First-principles data

1. trigonal Na4Zn3Ge2P3 (#156): r2SCAN+rVV10 unit cell volume 248.2 Å³, number of formula units Z 1
2. orthorhombic Mg4La2NdCu4 (#71): MACE-MPA-0 (machine-learned potential) (remark: doubtful: it relaxed to a cell whose proportions differ from the given one's by over 8%) unit cell volume (22 atoms) 497.3 Å³
3. orthorhombic Co2Cu4AgPt (#25): DFT (PBEsol) unit cell volume (8 atoms) 98.93 Å³, volume per atom 12.37 Å³
4. orthorhombic InGaAs2 (#26): r2SCAN+rVV10 unit cell volume (8 atoms) 201.5 Å³
5. tetragonal Ni2BiCuIn8 (#89): DFT (PBEsol) unit cell volume 252.2 Å³, number of atoms in the cell 12
6. orthorhombic magnesium orthosilicate (#74): MACE-MPA-0 (machine-learned potential) unit cell volume 278.8 Å³, number of formula units Z 4, volume per atom 9.955 Å³
7. monoclinic BaNbF6 (#12): r2SCAN meta-GGA unit cell volume (16 atoms) 243.2 Å³, volume per atom 15.20 Å³
8. Ir3PtP2 (I41md): DFT (PBEsol) unit cell volume 686.9 Å³, number of atoms in the cell 48
9. Ba2YCu3O7 (Pmmm): r2SCAN+rVV10 unit cell volume (13 atoms) 169.8 Å³
10. trigonal Ti7C4O4 (#156): r2SCAN+rVV10 unit cell volume 154.5 Å³, number of atoms in the cell 15
11. PbSi6CGe6 (Cm): PET-OMAD-S (machine-learned potential) unit cell volume 565.0 Å³, number of atoms in the cell 28, volume per atom 20.18 Å³
12. MoSi2-type Ti2Pd (#139): MACE-MPA-0 (machine-learned potential) unit cell volume (6 atoms) 95.96 Å³, volume per atom 15.99 Å³
13. Hf2TiRh9 (P-3m1): GAM unit cell volume 182.0 Å³, number of atoms in the cell 12
14. C16 RhZr2: r2SCAN meta-GGA unit cell volume 238.3 Å³, number of atoms in the cell 12, volume per atom 19.86 Å³
15. LiAsSe2 (Cc): r2SCAN meta-GGA unit cell volume 364.8 Å³, number of formula units Z 4, volume per atom 22.80 Å³
16. Be(NH3)4Cl2 (Pna21): r2SCAN+rVV10 unit cell volume (Z = 4) 719.7 Å³
17. monoclinic CuWO3 (#8): r2SCAN meta-GGA unit cell volume 2158 Å³, number of formula units Z 32
18. hexagonal LuInO3 (#185): r2SCAN meta-GGA unit cell volume (Z = 6) 407.7 Å³, volume per atom 13.59 Å³
19. orthorhombic La3Sb2Te (#71): r2SCAN+rVV10 unit cell volume 413.2 Å³, number of formula units Z 2, volume per atom 34.43 Å³
20. body-centered cubic niobium: LAK unit cell volume (2 atoms) 37.98 Å³
21. orthorhombic Sr2MnP2 (#72): r2SCAN meta-GGA unit cell volume 505.8 Å³, number of formula units Z 4
22. tetragonal Sr2TaO4 (#139): r2SCAN+rVV10 unit cell volume 202.0 Å³, number of atoms in the cell 14
23. InGa3PSb3 (Amm2): PET-MAD-S 1.6 (machine-learned potential) unit cell volume (16 atoms) 448.1 Å³
24. cubic Hg3Tl (#221): r2SCAN meta-GGA unit cell volume (4 atoms) 109.6 Å³
25. Zn2Si2As3P (C2): PET-OMAD-S (machine-learned potential) unit cell volume 330.7 Å³, number of formula units Z 2
26. orthorhombic Ga2SeS (#31): DFT (PBEsol) (remark: doubtful: two programs disagree under PBEsol) unit cell volume (8 atoms) 189.5 Å³
27. tetragonal CaLaCo4As4 (#123): DFT (PBEsol) unit cell volume (10 atoms) 162.1 Å³
28. trigonal BiCo2O6 (#162): r2SCAN+U unit cell volume (Z = 1) 91.80 Å³
29. orthorhombic Mg2NiGa3 (#25): HSE12+SOC unit cell volume (Z = 1) 101.6 Å³
30. BiI3-type ferric chloride: rVV10 (remark: not the ground state) unit cell volume (hexagonal axes) 556.6 Å³, number of formula units Z 6, volume per atom 23.19 Å³
31. monoclinic Lu15ScZr16O56 (#5): r2SCAN meta-GGA unit cell volume 2760 Å³, number of formula units Z 2
32. orthorhombic MnAl2O5 (#63): HSE06 hybrid DFT unit cell volume (32 atoms) 310.4 Å³